{"formula": "Li2Cu2SiTe4", "sg": "Pnma, No. 62", "xc": "r2SCAN", "cell volume (Z = 4) [Å³]": 896.0}
{"formula": "In8NP7", "sg": "P-4m2, No. 115", "xc": "GFN1-xTB (tight binding)", "cell volume (Z = 1) [Å³]": 405.6, "volume per atom [Å³]": 25.35}
{"formula": "Cs6Au4BrCl", "sg": "I4/mmm, No. 139", "xc": "r²SCAN+SOC", "cell volume [Å³]": 929.3, "number of formula units Z": 2}
{"formula": "Zr3VIn2C2", "sg": "P3m1, No. 156", "xc": "PBEsol", "cell volume [Å³]": 133.5, "number of formula units Z": 1}